Within r²SCAN, CsPbPS4 (Pnma, no. 62) is found to have a calculated least direct gap of 2.84 eV.
Within r2SCAN+rVV10, NaH4BO4 (P21, no. 4) is found to have a calculated least direct gap of 5.76 eV.